Calculated properties

formula & symmetry & case & method & remark & result \\
\hline
Sr3AlSb3 & Cmce & interstitial Sr & HSE06 & further charges may be stable & double donor level (2+/+) above Ev 0.92 eV; double donor level (2+/+) below Ec 0.10 eV; donor level (+/0) above Ev 1.00 eV; donor level (+/0) below Ec 0.03 eV \\
monoclinic zirconium dioxide & P2₁/c & complex formed by silicon replacing zirconium and titanium replacing zirconium & HSE06 & some electrons of Si_Zr–Ti_Zr(-2) may be the host's own; some electrons of Si_Zr–Ti_Zr(-3) may be the host's own & triple acceptor level (2-/3-) above Ev 5.06 eV; triple acceptor level (2-/3-) below Ec 0.15 eV \\
Ba₂MgC₆O₆N₆ & R-3 & cobalt replacing magnesium & DD-RSH-CAM & - & donor level (+/0) above Ev 1.45 eV; donor level (+/0) below Ec 5.90 eV; acceptor level (0/-) above Ev 7.21 eV; acceptor level (0/-) below Ec 0.15 eV \\
1:2 ordered perovskite barium magnesium niobate & - & nitrogen replacing oxygen, 3e site (0.5, 0, 0) & HSE06 & - & triple donor level (3+/2+) above Ev 0.27 eV; triple donor level (3+/2+) below Ec 4.00 eV; acceptor level (0/-) above Ev 1.72 eV; acceptor level (0/-) below Ec 2.55 eV \\
scheelite SrWO4 & I41/a & Nd on Sr's site & r2SCAN with HSE06 band edges & further charges may be stable; 4f levels left out & donor level (+/0) above Ev 4.65 eV; donor level (+/0) below Ec 1.39 eV \\
Ba₂TmNbO₆ & Fm-3m & fluorine replacing oxygen & HSE06 & further charges may be stable; 4f levels left out & donor level (+/0) above Ev 4.20 eV; donor level (+/0) below Ec 0.30 eV \\
quartz (silica) & P3₂21 & complex formed by germanium replacing silicon and sulfur replacing oxygen & HSE06 & Ge_Si–S_O(+3) may not be converged; the host may rearrange around Ge_Si–S_O(+3) & transition level (3+/+) above Ev 0.47 eV; transition level (3+/+) below Ec 7.32 eV \\
InGaZnO4 & P2/m & Hf on In's site next to Li on Zn's site, an ordered alloy & HSE06 & - & double donor level (2+/+) above Ev 0.04 eV; double donor level (2+/+) below Ec 2.94 eV; donor level (+/0) above Ev 0.23 eV; donor level (+/0) below Ec 2.75 eV \\
AgZnPO₄ (silver zinc phosphate) & P2₁/c & lithium replacing zinc & r2SCAN with HSE06 band edges & further charges may be stable & acceptor level (0/-) above Ev 1.40 eV; acceptor level (0/-) below Ec 2.20 eV \\
Cu2CdGeSe2S2 & C2 & N on S's site & r2SCAN with HSE06 band edges & - & acceptor level (0/-) above Ev 0.08 eV; acceptor level (0/-) below Ec 1.12 eV \\
HgCd2Te2Se & Cmc21 & N on Te's site & r2SCAN+rVV10 with HSE06 band edges & - & acceptor level (0/-) above Ev 0.03 eV; acceptor level (0/-) below Ec 0.98 eV \\
Janus SnSeS & P3m1 & aluminum replacing tin & HSE06 & - & donor level (+/0) above Ev 0.50 eV; donor level (+/0) below Ec 1.12 eV; acceptor level (0/-) above Ev 0.54 eV; acceptor level (0/-) below Ec 1.09 eV \\
melt-quenched amorphous O₀.₇₁₄₃Ta₀.₂₈₅₇ & - & fluorine replacing oxygen, mean across sites & HSE06 & this method failed its lab check; a learned potential made the glass & donor level (+/0) above Ev 4.59 eV; donor level (+/0) below Ec 0.30 eV \\
BaZn2(AsO4)2 & P21/c & As vacancy & DD-RSH-CAM & - & acceptor level (0/-) above Ev 5.05 eV; acceptor level (0/-) below Ec 2.80 eV; transition level (-/3-) above Ev 5.84 eV; transition level (-/3-) below Ec 2.02 eV; transition level (3-/5-) above Ev 7.50 eV; transition level (3-/5-) below Ec 0.35 eV \\
HgCdS₂ & Pmn2₁ & interstitial cadmium & HSE06 & further charges may be stable & double donor level (2+/+) above Ev 1.21 eV; double donor level (2+/+) below Ec 0.03 eV; donor level (+/0) above Ev 1.24 eV; donor level (+/0) below Ec 0.00 eV \\
Li3TlTiS4 & P-43m & Ti on Li's site & HSE06 & - & acceptor level (0/-) above Ev 3.56 eV; acceptor level (0/-) below Ec 0.05 eV \\
BiBO3 & P21/c & N on O's site, site 4e at 0.26 0.02 0.36 & r2SCAN with HSE06 band edges & - & donor level (+/0) above Ev 0.30 eV; donor level (+/0) below Ec 4.13 eV; acceptor level (0/-) above Ev 1.11 eV; acceptor level (0/-) below Ec 3.32 eV \\
anatase (titanium dioxide) & - & potassium replacing titanium & HSE06 & - & triple donor level (3+/2+) above Ev 1.00 eV; triple donor level (3+/2+) below Ec 2.67 eV; transition level (-/3-) above Ev 2.21 eV; transition level (-/3-) below Ec 1.46 eV \\
zircon-type scandium vanadate & - & interstitial vanadium & r2SCAN with HSE06 band edges & further charges may be stable & double donor level (2+/+) above Ev 3.26 eV; double donor level (2+/+) below Ec 0.90 eV \\
rutile MgF2 & P42/mnm & Zn on Mg's site & r2SCAN with HSE06 band edges & further charges may be stable & donor level (+/0) above Ev 2.13 eV; donor level (+/0) below Ec 7.34 eV; transition level (0/2-) above Ev 9.21 eV; transition level (0/2-) below Ec 0.26 eV \\
Ba₂LaTaO₆ & C2/m & tungsten replacing tantalum & HSE06 & - & donor level (+/0) above Ev 3.77 eV; donor level (+/0) below Ec 1.33 eV; acceptor level (0/-) above Ev 4.29 eV; acceptor level (0/-) below Ec 0.81 eV; double acceptor level (-/2-) above Ev 4.68 eV; double acceptor level (-/2-) below Ec 0.42 eV \\
Ag2CdSiSe2S2 & C2 & Sr on Ag's site & HSE06 & - & donor level (+/0) above Ev 1.69 eV; donor level (+/0) below Ec 0.03 eV \\
cubic indium(III) oxide & - & complex formed by molybdenum replacing indium and tin replacing indium & HSE06 & - & transition level (4+/3+) above Ev 1.27 eV; transition level (4+/3+) below Ec 1.33 eV; triple donor level (3+/2+) above Ev 2.04 eV; triple donor level (3+/2+) below Ec 0.56 eV \\
NaZnPO₄ (sodium zinc phosphate) & P2₁/c & magnesium replacing sodium & r2SCAN with HSE06 band edges & further charges may be stable & donor level (+/0) above Ev 4.94 eV; donor level (+/0) below Ec 0.93 eV \\
MgZn7O8 & P3m1 & Mg on Zn's site, site 1b at 1/3 2/3 0.5 & DD-RSH-CAM & - & transition level (2+/0) above Ev 0.23 eV; transition level (2+/0) below Ec 4.14 eV \\
CuSi₂P₃ & Cc & magnesium replacing copper & HSE06 & further charges may be stable & donor level (+/0) above Ev 0.95 eV; donor level (+/0) below Ec 0.03 eV \\
TbErAg₂Se₄ & Cmm2 & fluorine replacing selenium, crystallographic site 4d, (x, y, z) = (0.2, 0, 0.72) & HSE06 & further charges may be stable; 4f levels left out & transition level (+/-) above Ev 1.79 eV; transition level (+/-) below Ec 0.04 eV \\
Hf7ZrO16 & P-1 & interstitial H & HSE06 & - & transition level (+/-) above Ev 3.96 eV; transition level (+/-) below Ec 1.63 eV \\
GaAl₂Sb₃ & Cc & antimony antisite on the gallium site & r2SCAN+rVV10 with HSE06 band edges & further charges may be stable & double donor level (2+/+) above Ev 0.43 eV; double donor level (2+/+) below Ec 1.15 eV; donor level (+/0) above Ev 0.79 eV; donor level (+/0) below Ec 0.79 eV \\
Ba3HfF10 & Cmcm & Ta on Hf's site & r2SCAN with HSE06 band edges & - & donor level (+/0) above Ev 5.98 eV; donor level (+/0) below Ec 2.97 eV; acceptor level (0/-) above Ev 8.40 eV \\
CsTmZnSe3 & Cmcm & Zn vacancy & r2SCAN+rVV10 with HSE06 band edges & further charges may be stable; 4f levels left out & transition level (2+/0) above Ev 0.18 eV; transition level (2+/0) below Ec 2.89 eV; double acceptor level (-/2-) above Ev 1.09 eV; double acceptor level (-/2-) below Ec 1.97 eV \\
AlVO₄ (aluminium vanadate) & P-1 & chlorine replacing oxygen, lattice site 2i, frac. coords [0.48, 0.38, 0.29] & r2SCAN with HSE06 band edges & further charges may be stable & donor level (+/0) above Ev 3.05 eV; donor level (+/0) below Ec 1.67 eV \\